Formula	System	Theory	Remark	Result
P-3m1 MgBr₂(0001) covered by R-3m Sb(0001), fit 2	-	r2SCAN+rVV10 with HSE06 band edges	this method failed a lab check: a barrier's change between two metals on one substrate	electron barrier 1.87 eV; hole barrier 3.59 eV
Ni3Si on diamond(001)	-	r2SCAN with HSE06 band edges	this method failed its lab check	electron barrier 4.44 eV; hole barrier 0.86 eV
Hf contact on GaN(0001)	-	r2SCAN with HSE06 band edges	this method failed its lab check	electron barrier 2.26 eV; hole barrier 0.89 eV
HfB₂ contact on β-Ga₂O₃(001)	-	r2SCAN with HSE06 band edges	this method failed its lab check	electron barrier 0.45 eV; hole barrier 3.74 eV
Bi on Si(111)	-	r2SCAN with HSE06 band edges	-	electron barrier 0.63 eV; hole barrier 0.49 eV
Fm-3m Ag(100) on P-6m2 InSe(0001)	-	r2SCAN+rVV10 with HSE06 band edges	this method failed a lab check: a barrier's change between two metals on one substrate	electron barrier -0.246 eV; hole barrier 1.35 eV
R-3 La₄Ti₃O₁₂(0001) covered by P-6m2 MoC(11-20)	-	r2SCAN+rVV10 with HSE06 band edges	this method failed a lab check: a barrier's change between two metals on one substrate	electron barrier 0.51 eV; hole barrier 3.98 eV
NbPt2 on diamond(001)	-	r2SCAN with HSE06 band edges	this method failed its lab check	electron barrier 4.21 eV; hole barrier 1.09 eV
Pmmn Ag3Sn(001) on I41/a NbO2(100)	-	r2SCAN+rVV10 with HSE06 band edges	this method failed a lab check: a barrier's change between two metals on one substrate	electron barrier 0.448 eV; hole barrier 1.07 eV
amorphous Sc0.8Zr0.2O1.6 on 4H-SiC	-	r2SCAN with hybrid band edges	a learned potential made the glass; this method failed a lab check: barrier for electrons	electron barrier 0.428 eV
P2/c MgWO₄(010) covered by Cmcm CaAg(010)	-	r2SCAN+rVV10 with HSE06 band edges	this method failed a lab check: a barrier's change between two metals on one substrate	electron barrier 0.33 eV; hole barrier 4.48 eV
ML α-In₂Se₃ (octahedral In down)/NbSe₂ interface	-	r2SCAN+rVV10 with HSE06 band edges	this method failed a lab check: a barrier's change between two contacts, against spectra	electron barrier 0.377 eV; hole barrier 1.16 eV
Be₄B contact on SiGe(110)	-	r2SCAN with HSE06 band edges	this method failed its lab check	electron barrier 0.22 eV; hole barrier 0.81 eV
interface between Os(0001) and BaO-ended cubic perovskite-structured BaTiO₃(001)	-	r2SCAN+rVV10 with HSE06 band edges	-	electron barrier 2.50 eV
interface between Ru(0001) and rhombohedral perovskite-structured LaAlO₃(10−14)	-	r2SCAN+rVV10 with HSE06 band edges	-	electron barrier 1.78 eV
I41/amd YSi2(001) on P-4m2 InGaP2(001) [zincblende (100)]	-	r2SCAN+rVV10 with HSE06 band edges	this method failed a lab check: a barrier's change between two metals on one substrate	electron barrier 1.28 eV; hole barrier 0.50 eV
RhIn contact on InP(001)	-	r2SCAN with HSE06 band edges	this method failed its lab check	electron barrier 0.40 eV; hole barrier 0.94 eV
R-3c AlF₃(01-12) covered by Pm-3n Mo₃Ga(100)	-	r2SCAN+rVV10 with HSE06 band edges	this method failed a lab check: a barrier's change between two metals on one substrate	electron barrier 1.88 eV; hole barrier 8.86 eV
TiAl on ZnTe(110)	-	r2SCAN with HSE06 band edges	this method failed a lab check: a barrier's change between two contacts on one III–V crystal; this method failed a lab check: a barrier's change between two nitrides or other such compounds on Si or Ge	electron barrier 1.10 eV; hole barrier 0.864 eV
Cmcm Al₂TiO₅(011) covered by P4/mmm TiAl(101)	-	r2SCAN+rVV10 with HSE06 band edges	this method failed a lab check: a barrier's change between two metals on one substrate	electron barrier 0.58 eV; hole barrier 4.14 eV
Te substituting for N at the Pd(001)/GaN(0001) interface	sheet concentration of 1.42×10¹⁴ atoms/cm²	DFT (r2SCAN)	the cell has a built-in field; an idealized interface; this method failed its lab check on Si and Ge	electron barrier 1.10 eV; hole barrier 1.25 eV
VN contact on InP(001)	-	r2SCAN with HSE06 band edges	this method failed a lab check: a barrier's change between two contacts on one III–V crystal; this method failed a lab check: a barrier's change between two nitrides or other such compounds on Si or Ge	electron barrier 0.16 eV; hole barrier 1.18 eV
Hf₂Au contact on Ga₂AsP(001)	-	r2SCAN with HSE06 band edges	this method failed its lab check	electron barrier 0.68 eV; hole barrier 1.13 eV
P4₂/mnm MgF₂(101) covered by Pm-3m NbIr₃(111)	-	r2SCAN+rVV10 with HSE06 band edges	this method failed a lab check: a barrier's change between two metals on one substrate	electron barrier 3.77 eV; hole barrier 5.86 eV
Pm-3m TiRu(100) on Pmn21 Cu2CdSiS4(010)	-	r2SCAN+rVV10 with HSE06 band edges	this method failed a lab check: a barrier's change between two metals on one substrate	electron barrier 1.54 eV; hole barrier 0.819 eV
interface between Rh(111) and β-YF3-structured YF₃(001)	-	r2SCAN+rVV10 with HSE06 band edges	-	electron barrier 4.69 eV
Immm K₂PtS₂(011) covered by P6₃/mmc Ti₂AlC(0001)	-	r2SCAN+rVV10 with HSE06 band edges	this method failed a lab check: a barrier's change between two metals on one substrate	electron barrier 0.31 eV; hole barrier 2.09 eV
amorphous Ca0.7Ti0.3O0.79N0.34 on GaN	-	r2SCAN with hybrid band edges	a learned potential made the glass; this method failed a lab check: barrier for electrons	electron barrier 1.096 eV
Ta₂Ni contact on ZnO(0001)	-	r2SCAN with HSE06 band edges	this method failed its lab check	electron barrier -0.86 eV; hole barrier 3.36 eV
P-62m Pd2Si(10-10) on Fd-3m C(110), fit 2	-	r2SCAN+rVV10 with HSE06 band edges	this method failed a lab check: a barrier's change between two metals on one substrate	electron barrier 4.16 eV; hole barrier 1.14 eV
AuSn on InGaP2(001)	-	r2SCAN with HSE06 band edges	this method failed its lab check	electron barrier 0.71 eV; hole barrier 1.03 eV
Sb on AlSb(110)	-	r2SCAN with HSE06 band edges	this method failed a lab check: a barrier's change between two contacts on one III–V crystal; this method failed a lab check: a barrier's change between two nitrides or other such compounds on Si or Ge	electron barrier 0.910 eV; hole barrier 0.661 eV